Simulation summary

Formula; Symmetry; Theory; Remark; Result
KSeS; I4̄2d; r2SCAN+rVV10; -; unit-cell volume (48 atoms) 1406 Å³
VMnCo₄Ge₂; I4₁/amd; r²SCAN; -; unit-cell volume (Z = 4) 373.8 Å³
Fe₃Pd₅Ag₂; C2/m; PBE; -; "unit-cell volume 300.0 Å³; number of formula units Z 2"
Ni4Pd; Immm; r²SCAN; -; "unit-cell volume 115.2 Å³; number of atoms in the cell 10"
Sr2Bi2O7; Imma; PBEsol; -; "unit-cell volume (Z = 4) 663.2 Å³; volume per atom 15.07 Å³"
ordered Na₁.₅Li₁.₅Sb; P6̄m2; PET-OMAD-S (machine-learned potential); -; unit-cell volume (8 atoms) 195.1 Å³
Bi₃SbSeTe₅; Cm; MACE-MPA-0+D3(BJ) (machine-learned potential); -; unit-cell volume (Z = 2) 652.9 Å³
BiNbO₄; Cc; r2SCAN+rVV10; -; unit-cell volume (24 atoms) 333.1 Å³
CaCN₂; R3̄m; PBE; -; "unit-cell volume (hexagonal axes) 178.0 Å³; number of formula units Z 3"
Zr₂Zn; I4/mmm; MACE-MPA-0 (machine-learned potential); -; unit-cell volume (6 atoms) 122.1 Å³
In4NPAs2; R3m; GFN1-xTB (tight binding); -; "unit-cell volume (hexagonal axes) 587.2 Å³; number of atoms in the cell 24; volume per atom 24.47 Å³"
W2GaC; P63/mmc; MACE-MPA-0 (machine-learned potential); -; "unit-cell volume 104.5 Å³; number of formula units Z 2"
Cu4TiSe4; R3m; PBE; -; unit-cell volume (hexagonal axes, Z = 3) 556.2 Å³
Na₃Mn₂P₃; Imma; r²SCAN; -; "unit-cell volume 630.7 Å³; number of atoms in the cell 32"
LiSn(PO4)(OH); P-1; r²SCAN; -; "unit-cell volume 214.7 Å³; number of formula units Z 2"
Zr₂₀Si₁₃; P2/m; r²SCAN; -; "unit-cell volume 630.6 Å³; number of atoms in the cell 33"
MoCo2; P63/mmc; EAM (force field); -; "unit-cell volume 156.2 Å³; number of formula units Z 4; volume per atom 13.02 Å³"
KMg₃ZnPAs₂; Pmm2; LDA; -; "unit-cell volume 177.8 Å³; number of formula units Z 1"
Zn(OH)₂·H₂O; P1; r²SCAN; -; "unit-cell volume 229.7 Å³; number of atoms in the cell 24"
CdZn₂In₂O₆; R3m; PBEsol; -; unit-cell volume (hexagonal axes, 33 atoms) 442.2 Å³
Rb₂Cu₂STe; Amm2; LDA; -; "unit-cell volume 375.9 Å³; number of formula units Z 2"
double perovskite Cs₂NaLuCl₆; -; r2SCAN+rVV10; -; "unit-cell volume 1174 Å³; number of formula units Z 4"
CsLiCuAgBr₄; C2; PBEsol; doubtful: two programs disagree under PBEsol; "unit-cell volume (Z = 2) 497.2 Å³; volume per atom 31.08 Å³"
ZnMnTe₂; R3m; PBE; not the ground state; "unit-cell volume (hexagonal axes, Z = 3) 369.7 Å³; volume per atom 30.81 Å³"